Simulation summary

At the r2SCAN+U level, monoclinic Na2CrF4 (P21/c, monoclinic) shows an electrons per atom (filled shells, Cr 3d) of 4.3, a band centre from the valence band top (filled shells, Cr 3d) of -1.71 eV, an electrons per atom (filled shells, F 2p) of 5.7 and a band centre from the valence band top (filled shells, F 2p) of -5.90 eV.
At the r2SCAN+U level, orthorhombic Co2PaO4 (Imma, orthorhombic) shows a volume of 11.3 Å³ per atom.
According to HSE06 hybrid DFT, a barium antisite on the lanthanum site in monoclinic Ba2LaAg5S6 (C2/m, monoclinic) has a transition level above valence band (0/-1) of 0.06 eV and a transition level below conduction band (0/-1) of 2.19 eV.
At the r2SCAN meta-GGA level, triclinic KNaS2O7 (P-1, triclinic) shows a mean phonon frequency (K) of 113 cm-1, a mean phonon frequency (Na) of 183 cm-1, a mean phonon frequency (S) of 667 cm-1 and a mean phonon frequency (O) of 507 cm-1.